Calculated properties

Li4TiO4 (Cmcm) (at 600 K) was studied in r2SCAN, where its a-axis lattice thermal conductivity equals 4.9 W m-1 K-1, its lattice thermal conductivity along [010] equals 4.2 W m-1 K-1 and its lattice thermal conductivity along the c axis equals 5.8 W m-1 K-1.
Electrons in AgZn2GaSe4 (I-42m) was studied in r2SCAN+SOC, where its Seebeck coefficient at 600 K and a carrier concentration of 1e+18 cm⁻³ equals -311 uV/K, its Seebeck coefficient at 600 K and a carrier concentration of 1e+19 cm⁻³ equals -137 uV/K and its Seebeck coefficient at 600 K and a carrier concentration of 1e+20 cm⁻³ equals -43 uV/K.
Within r2SCAN, rhombohedral C₂Cs₂NaO₆ (R3̄m, no. 166) is found to have a D(E_F) of 0.74 per eV per atom.
SrCaZn2F8 (I-4) (at 300 K) was studied in r2SCAN, where its a-axis lattice thermal conductivity equals 1.8 W m-1 K-1, its lattice thermal conductivity along [010] equals 1.8 W m-1 K-1 and its lattice thermal conductivity along the c axis equals 1.4 W m-1 K-1.